Simulation summary

Sr$_{6}$MgIn$_{5}$ (Immm) / DFT (r2SCAN) / spin polarization ratio at the Fermi level -6 %
YZrSi (P4/nmm) / DFT (r2SCAN) / spin polarization ratio at the Fermi level 14 %
CuNiRhO$_{4}$ (Imma) / r2SCAN+U / spin polarization ratio at the Fermi level -98 %
Ba$_{3}$Sr$_{3}$Ag$_{2}$In (P-62m) / DFT (r2SCAN) / spin polarization ratio at the Fermi level -2 %
La$_{5}$MgAg$_{4}$ (P4/mmm) / DFT (r2SCAN) / spin polarization ratio at the Fermi level 0.0 %